r2SCAN+rVV10 predicts that rhombohedral Hf4B2Te3 (R3m, #160) has a total spin moment of 0.00 μB per formula unit.
r2SCAN+U predicts that Ni3(PO4)(P2O7) (P21/c) has a total spin moment of 0.00 μB per formula unit.